{"formula": "EuAgBi intermetallic", "sg": "No. 194", "xc": "r2SCAN+rVV10", "unit-cell volume (6 atoms) [Å³]": 166.5}
{"formula": "AlNb2W5", "sg": "Pm", "xc": "r²SCAN", "unit-cell volume [Å³]": 130.1, "number of atoms in the cell": 8, "volume per atom [Å³]": 16.26}
{"formula": "Co4InFeO7", "sg": "P63/mmc", "xc": "PBE+U", "unit-cell volume [Å³]": 320.6, "number of formula units Z": 2}
{"formula": "Al2O8P2", "sg": "No. 15", "xc": "r²SCAN", "unit-cell volume (Z = 4) [Å³]": 581.8, "volume per atom [Å³]": 12.12}
{"formula": "MgLi2GeS4", "sg": "No. 82", "xc": "WC", "unit-cell volume [Å³]": 333.6, "number of atoms in the cell": 16}
{"formula": "barium copper fluoride BaCu2F8", "sg": "No. 97", "xc": "r²SCAN", "unit-cell volume (22 atoms) [Å³]": 357.3}
{"formula": "magnesium aluminum germanide Mg6AlGe", "sg": "No. 123", "xc": "HSE", "unit-cell volume (Z = 1) [Å³]": 162.9}
{"formula": "Hg4Zn4SeSTe6", "sg": "No. 8", "xc": "Stillinger-Weber (force field)", "unit-cell volume (32 atoms) [Å³]": 931.8}
{"formula": "YNiSi", "sg": "P63/mmc", "xc": "r²SCAN", "unit-cell volume [Å³]": 108.9, "number of atoms in the cell": 6, "volume per atom [Å³]": 18.15}
{"formula": "zirconium iron germanide ZrFe6Ge6", "sg": "No. 191", "xc": "GGA-PBE", "unit-cell volume [Å³]": 179.9, "number of atoms in the cell": 13}
{"formula": "Li2TiMoO6", "sg": "R3", "xc": "MACE-MPA-0 (machine-learned potential)", "unit-cell volume (hexagonal axes) [Å³]": 316.4, "number of formula units Z": 3}
{"formula": "AuAg2In", "sg": "Fm-3m", "xc": "GGA-PBE", "unit-cell volume (Z = 4) [Å³]": 304.4, "volume per atom [Å³]": 19.03}
{"formula": "B2 CuPd", "sg": "No. 221", "xc": "optB86b-vdW", "unit-cell volume (Z = 1) [Å³]": 26.67}
{"formula": "α-caesium molybdate", "sg": "No. 62", "xc": "r²SCAN", "unit-cell volume [Å³]": 649.6, "number of formula units Z": 4, "volume per atom [Å³]": 23.20}
{"formula": "HfAl2Ta6C6", "sg": "Immm", "xc": "GGA-PBEsol", "unit-cell volume (Z = 2) [Å³]": 379.5, "volume per atom [Å³]": 12.65}
{"formula": "Al3As2Sb", "sg": "No. 71", "xc": "MACE-MPA-0 (machine-learned potential)", "unit-cell volume [Å³]": 240.7, "number of formula units Z": 2, "volume per atom [Å³]": 20.06}
{"formula": "GeTeH2", "sg": "No. 8", "xc": "rev-vdW-DF2", "unit-cell volume (Z = 2) [Å³]": 204.1, "volume per atom [Å³]": 25.51}
{"formula": "CuInNCl", "sg": "R3m", "xc": "PBE+D3(BJ)", "unit-cell volume (hexagonal axes) [Å³]": 185.2, "number of formula units Z": 3}
{"formula": "LiInBi2 intermetallic", "sg": "No. 123", "xc": "r2SCAN+rVV10", "unit-cell volume (4 atoms) [Å³]": 106.3}
{"formula": "WC-type niobium nitride", "xc": "PET-OMAD-S (machine-learned potential)", "unit-cell volume [Å³]": 21.33, "number of formula units Z": 1}
{"formula": "barium orthotitanate", "sg": "No. 139", "xc": "r2SCAN+rVV10", "unit-cell volume [Å³]": 211.7, "number of atoms in the cell": 14}
{"formula": "RbK2TlBr4", "sg": "P2/m", "xc": "SevenNet-l3i5 (machine-learned potential)", "unit-cell volume [Å³]": 313.4, "number of atoms in the cell": 8}
{"formula": "strontium calcium bromide SrCa2Br6", "sg": "No. 148", "xc": "r2SCAN+rVV10", "unit-cell volume (hexagonal axes, 27 atoms) [Å³]": 908.5}
{"formula": "LiAcUO5", "sg": "C2/c", "xc": "r²SCAN", "unit-cell volume [Å³]": 481.3, "number of formula units Z": 4}